hexagonal NbSn₃Se₈ (P-6m2, No. 187) was studied in PBE+D3(BJ), where its unit cell volume equals 280.5 Å³ and its number of formula units Z equals 1.
tetragonal V₅ReFe₄ (P4/mmm, No. 123) was studied in r²SCAN (remark: doubtful), where its unit cell volume equals 129.6 Å³ and its number of formula units Z equals 1.
Ba8Mn3Os4WO24 (Pm-3m) was studied in r²SCAN+U, where its unit cell volume (Z = 1) equals 540.0 Å³.
Zr3Br2Cl4 (P3m1) was studied in SevenNet-0+D3(BJ) (machine-learned potential), where its unit cell volume equals 206.7 Å³ and its number of atoms in the cell equals 9.
Within EAM (force field), monoclinic Ni₂Cu₂Al₃ (C2/m, No. 12) is found to have a unit cell volume of 195.6 Å³ and a number of formula units Z of 2.
orthorhombic HgCdSBr (Cmmm, No. 65) was studied in optB88-vdW, where its unit cell volume (32 atoms) equals 891.2 Å³.
Within LDA, cubic LiRuGa₂ (Fm-3m, No. 225) is found to have a unit cell volume of 207.2 Å³ and a number of atoms in the cell of 16.
monoclinic Sc₄SeTe₅ (Cm, No. 8) was studied in rVV10, where its unit cell volume equals 587.7 Å³ and its number of formula units Z equals 2.
NaSbSe2 (C2/c) was studied in HSEsol, where its unit cell volume (Z = 4) equals 421.1 Å³ and its volume per atom equals 26.32 Å³.
hexagonal ZrPtGe (P6₃mc, No. 186) was studied in r²SCAN, where its unit cell volume equals 107.8 Å³, its number of formula units Z equals 2 and its volume per atom equals 17.97 Å³.
Within r²SCAN, Ca3N2 (R-3c) is found to have a unit cell volume (hexagonal axes, Z = 6) of 542.7 Å³.
orthorhombic Pd₄Se (Fdd2, No. 43) was studied in GGA-PBEsol, where its unit cell volume (Z = 8) equals 614.7 Å³.
rhombohedral MgHg₃S₄ (R3m, No. 160) was studied in r²SCAN, where its unit cell volume (hexagonal axes) equals 605.5 Å³ and its number of formula units Z equals 3.
Within r²SCAN+D4, trigonal GeSi₄Br₂ (P-3m1, No. 164) is found to have a unit cell volume of 340.8 Å³, a number of formula units Z of 2 and a volume per atom of 24.34 Å³.
Within GGA-PBEsol, tetragonal Sc₂TaNbPd₁₂ (I4/mmm, No. 139) is found to have a unit cell volume of 483.5 Å³ and a number of formula units Z of 2.
Ca2MgZnAs2Se (R3m) was studied in r²SCAN, where its unit cell volume (hexagonal axes, 21 atoms) equals 486.6 Å³.
Na2CaZnAs2 (Pmc21) was studied in r²SCAN, where its unit cell volume equals 262.8 Å³ and its number of formula units Z equals 2.
orthorhombic ScFeGe (Pnma, No. 62) was studied in r²SCAN, where its unit cell volume (Z = 4) equals 195.6 Å³.
orthorhombic InCuO (Cmme, No. 67) was studied in GGA-PBE, where its unit cell volume equals 223.9 Å³ and its number of atoms in the cell equals 12.
Within GGA-PBEsol, SrCuAlN (P4/nmm) is found to have a unit cell volume of 134.5 Å³ and a number of atoms in the cell of 8.
Within r²SCAN, Ir3InGa2 (P4/mmm) is found to have a unit cell volume of 88.98 Å³ and a number of atoms in the cell of 6.
rhombohedral NaN₃ was studied in r²SCAN, where its unit cell volume (hexagonal axes, Z = 3) equals 172.2 Å³.
Within r²SCAN, monoclinic Ba₅Pa₃O₁₂ (P2₁/c, No. 14) is found to have a unit cell volume of 723.6 Å³, a number of formula units Z of 2 and a volume per atom of 18.09 Å³.
Within r²SCAN+rVV10, triclinic C₂₂H₂₄O₈ (P-1, No. 2) is found to have a unit cell volume of 463.3 Å³ and a number of formula units Z of 1.